Calculated properties

formula	symmetry	functional	result
Zr2Al3	Fdd2	DFT-r2SCAN	conventional cell volume (40 atoms) 744.6 Å³; volume per atom 18.62 Å³
ReSTe	R3m, No. 160	PBE+D3(BJ)	conventional cell volume (hexagonal axes, 9 atoms) 178.5 Å³
MgSiO3	Fmmm	DFT-r2SCAN	conventional cell volume (Z = 8) 634.4 Å³
FeLi₄As₂	Pma2, No. 28	DFT-HSE06	conventional cell volume 217.1 Å³; number of formula units Z 2; volume per atom 15.51 Å³
Mn₄Cr₃CdO₁₂	R3̄, No. 148	PBE+U	conventional cell volume (hexagonal axes, Z = 3) 629.4 Å³
ReBaO₃	C2/m, No. 12	DFT-r2SCAN	conventional cell volume 343.2 Å³; number of formula units Z 4
ReMoS₄	Pmma, No. 51	PBE+D3(BJ)	conventional cell volume (12 atoms) 203.7 Å³; volume per atom 16.97 Å³
La₃NS₃	Pnma, No. 62	DFT-r2SCAN	conventional cell volume (Z = 4) 680.4 Å³
IrZr₂Th₂	I4/mmm, No. 139	DFT-r2SCAN	conventional cell volume (10 atoms) 249.9 Å³; volume per atom 24.99 Å³
Sr₃AsN	Pnma, No. 62	HSEsol	conventional cell volume 510.2 Å³; number of formula units Z 4
Al₂GaAs₃	P3m1, No. 156	DFT-r2SCAN	conventional cell volume (12 atoms) 275.2 Å³
OsMgO₄	Cmmm, No. 65	DFT-r2SCAN	conventional cell volume 130.0 Å³; number of atoms in the cell 12; volume per atom 10.83 Å³
kyanite (Al₂SiO₅)	-	DFT-r2SCAN	conventional cell volume (Z = 4) 293.4 Å³
InPtSc	Pnma, No. 62	DFT-PBE	conventional cell volume (12 atoms) 241.6 Å³
Cu₈Cr	I4/mmm, No. 139	r2SCAN+rVV10	conventional cell volume (18 atoms) 211.2 Å³
kesterite SnZnCu₂Se₄	-	DFT-HSE06	conventional cell volume (16 atoms) 375.5 Å³
Zn₄AgCa₂Ge₃	P4̄m2, No. 115	DFT-r2SCAN	conventional cell volume 190.1 Å³; number of atoms in the cell 10
Fe₂TiSi	Fm3̄m, No. 225	BEEF-vdW	conventional cell volume (16 atoms) 184.4 Å³
AlNbTi	Imm2, No. 44	DFT-r2SCAN	conventional cell volume (Z = 2) 101.5 Å³
Sn₂InNi₃	P6/mmm, No. 191	DFT-PBEsol	conventional cell volume 100.7 Å³; number of formula units Z 1; volume per atom 16.78 Å³
ZrSc₂CoO₆	Ibca, No. 73	r2SCAN+U	conventional cell volume 954.4 Å³; number of formula units Z 8
SrGeSSe	P4/mmm	MS2	conventional cell volume 102.4 Å³; number of formula units Z 1
rock-salt AgBr	-	DFT-PBE	conventional cell volume (8 atoms) 199.2 Å³; volume per atom 24.90 Å³
HfTi₂PbS₆	P4/mmm, No. 123	DFT-PBEsol	conventional cell volume (Z = 1) 193.6 Å³; volume per atom 19.36 Å³